Simulation summary

Within r2SCAN, CsK2Bi intermetallic in Fm-3m is found to have a unit cell volume (Z = 4) of 679.4 Å³.
strontium nickel fluoride (SrNi2F6) in C2/m was studied in CHGNet 0.3.0+D3(BJ) (machine-learned potential), where its conventional cell volume equals 253.1 Å³, its number of formula units Z equals 2 and its volume per atom equals 14.06 Å³.